We ran HSE on BaCu2SnS4 (space group P3121) and found that its complexity factor of the holes in HSE06 is 1.1, its hole mass in HSE06, in the lightest direction is 0.78 mₑ, its hole mass in HSE06, in the heaviest direction is 2.72 mₑ, its least vertical distance from the holes' band to the next, near its edge, in HSE06 is 0.01 eV, its assured complexity factor of the holes in HSE06 is 1.1 and its assured density-of-states mass of the holes in HSE06 is 1.12 mₑ.